Calculated properties

[r2SCAN and r2SCAN+rVV10] LaKSiSe4 (P21) (remark: signs depend on the cell's orientation): ionic part of the EO coefficient r32 = 1.04 pm/V, ionic part of the EO coefficient r12 = 0.85 pm/V, ionic part of the EO coefficient r22 = -0.06 pm/V, ionic part of the EO coefficient r52 = -0.62 pm/V, ionic part of the EO coefficient r61 = 0.19 pm/V, ionic part of the EO coefficient r43 = 0.06 pm/V
[r²SCAN] Ag2Sr3Ba2 (C2/m): ΔEf = -0.15 eV/atom